{"formula": "CsKIn2Sb8", "sg": "C2, #5", "xc": "r²SCAN+rVV10", "unit cell volume [Å³]": 914.2, "number of formula units Z": 2}
{"formula": "Pt2Cu", "sg": "I4/mmm, #139", "xc": "MEAM (force field)", "unit cell volume (Z = 2) [Å³]": 84.22}
{"formula": "AgLa", "sg": "Pm-3m", "xc": "hybrid DFT (HSE06)", "unit cell volume (2 atoms) [Å³]": 56.50}
{"formula": "neodymium arsenate", "sg": "I41/a, #88", "xc": "DFT (r2SCAN)", "unit cell volume [Å³]": 305.3, "number of formula units Z": 4}
{"formula": "InB3N4", "sg": "P-4m2, #115", "xc": "optB86b-vdW", "unit cell volume (8 atoms) [Å³]": 62.68}
{"formula": "Bi3GaO", "sg": "Pm-3m, #221", "xc": "TPSS", "unit cell volume [Å³]": 122.3, "number of atoms in the cell": 5}
{"formula": "Na3Fe5O8", "sg": "P-4, #81", "xc": "r²SCAN+U", "unit cell volume (16 atoms) [Å³]": 205.9}
{"formula": "HfO2", "sg": "P42/nmc", "xc": "BLYP", "unit cell volume (Z = 2) [Å³]": 70.64, "volume per atom [Å³]": 11.77}
{"formula": "AgInGa4S4Se4", "sg": "P-42m, #111", "xc": "PET-OMat-S (machine-learned potential)", "unit cell volume [Å³]": 350.3, "number of atoms in the cell": 14}
{"formula": "Pa2SeBr8", "sg": "C2/m", "xc": "r²SCAN+rVV10", "unit cell volume [Å³]": 877.1, "number of formula units Z": 2}
{"formula": "Ag2Al2TeSe3", "sg": "C2, #5", "xc": "DFT (r2SCAN)", "unit cell volume [Å³]": 416.3, "number of formula units Z": 2}
{"formula": "Ti2NbAl9", "sg": "P-3m1", "xc": "DFT-LDA", "unit cell volume [Å³]": 180.5, "number of formula units Z": 1}
{"formula": "titanium diselenide", "sg": "C2/m, #12", "xc": "GFN1-xTB (tight binding)", "unit cell volume [Å³]": 583.6, "number of formula units Z": 8}
{"formula": "CsLiSnBr5Cl", "sg": "P1", "xc": "hybrid DFT (HSE06)", "unit cell volume (9 atoms) [Å³]": 338.7}
{"formula": "MgCu2HfTe4", "sg": "I-42m, #121", "xc": "DFT (PBEsol)", "unit cell volume [Å³]": 465.5, "number of formula units Z": 2}
{"formula": "RuIrCo4", "sg": "Amm2", "xc": "DFT (PBEsol)", "unit cell volume [Å³]": 139.7, "number of atoms in the cell": 12}
{"formula": "iron", "sg": "Fm-3m, #225", "xc": "DFT (r2SCAN)", "remark": "doubtful", "unit cell volume (4 atoms) [Å³]": 48.53, "volume per atom [Å³]": 12.13}
{"formula": "CuZn2InS4", "sg": "Pmn21", "xc": "hybrid DFT (HSE06)", "unit cell volume (16 atoms) [Å³]": 332.0, "volume per atom [Å³]": 20.75}
{"formula": "MgCdZn2O4", "sg": "Amm2, #38", "xc": "PBE+D3(BJ)", "unit cell volume [Å³]": 217.8, "number of formula units Z": 2}
{"formula": "In5GaAs6", "sg": "P-4m2, #115", "xc": "DFT (PBEsol)", "unit cell volume [Å³]": 327.7, "number of atoms in the cell": 12}
{"formula": "CsPaS3", "sg": "Pm-3m", "xc": "r²SCAN+rVV10", "unit cell volume [Å³]": 146.1, "number of atoms in the cell": 5, "volume per atom [Å³]": 29.22}
{"formula": "Mg2Pd2Al", "sg": "C2/m", "xc": "EAM (force field)", "remark": "doubtful: it relaxed to a cell whose proportions differ from the given one's by over 8%", "unit cell volume (Z = 2) [Å³]": 191.8, "volume per atom [Å³]": 19.18}
{"formula": "NbP2", "sg": "C2/m", "xc": "HISS", "unit cell volume (Z = 4) [Å³]": 187.4}
{"formula": "barium calcium tungstate", "sg": "R-3, #148", "xc": "r²SCAN+U", "unit cell volume (hexagonal axes, 30 atoms) [Å³]": 445.5, "volume per atom [Å³]": 14.85}
{"formula": "InGaAl2Sb4", "sg": "P-42m, #111", "xc": "PET-OMat-S+D3(BJ) (machine-learned potential)", "unit cell volume [Å³]": 243.5, "number of formula units Z": 1}
{"formula": "calcium ruthenium trioxide", "sg": "I4/mcm, #140", "xc": "DFT (r2SCAN)", "unit cell volume (Z = 4) [Å³]": 229.9}
{"formula": "Ti2Sb", "sg": "I4/mmm", "xc": "PET-OMat-S (machine-learned potential)", "unit cell volume [Å³]": 228.7, "number of formula units Z": 4}
{"formula": "La4Zn4InSn3", "sg": "Pm", "xc": "DFT (r2SCAN)", "unit cell volume (Z = 1) [Å³]": 307.1}
{"formula": "magnesium tungstate", "sg": "I41/a, #88", "xc": "DFT (r2SCAN)", "unit cell volume (24 atoms) [Å³]": 262.1, "volume per atom [Å³]": 10.92}
{"formula": "CaFeO2", "sg": "P4/mmm, #123", "xc": "DFT (PBE)", "unit cell volume (4 atoms) [Å³]": 47.87, "volume per atom [Å³]": 11.97}
{"formula": "K2AgNiF6", "sg": "Fm-3m, #225", "xc": "DFT (r2SCAN)", "unit cell volume [Å³]": 575.2, "number of formula units Z": 4}
{"formula": "AgIn8", "sg": "I4/mmm, #139", "xc": "r²SCAN+SOC", "unit cell volume (18 atoms) [Å³]": 447.2}